DFT results

| compound | symmetry | method | result |
|---|---|---|---|
| RbKCO3 | #15 | DFT (r2SCAN) | electron effective mass in a direction tilted 3 degrees from the c axis 0.45 m_e; effective mass of electrons at an angle of 3° to the normal of the (100) plane 0.62 m_e; effective mass of electrons along the crystallographic b axis 0.63 m_e |
| SrHCl (strontium hydride chloride) | #129 | DFT (r2SCAN) | me* in the ab plane 0.48 m_e; electron effective mass along c 0.79 m_e |